Calculated properties

Formula	Space group	Theory	Result
KSbSe2	P-1	r2SCAN+rVV10	unit cell volume 483.5 Å³; number of atoms in the cell 16
NbW	Cmmm	DFT (PBEsol)	volume of the unit cell 65.60 Å³; number of formula units Z 2; volume per atom 16.40 Å³